Simulation summary

Q: What does r²SCAN give for KNaTl2Cl8 [I-4, no. 82]?
A: The electron effective mass is 0.59 mₑ.

Q: What does r²SCAN give for AgZn3 [P-6m2]?
A: The real permittivity ε′ at 633 nm is -19 and the imaginary dielectric function ε2(633 nm) is 31.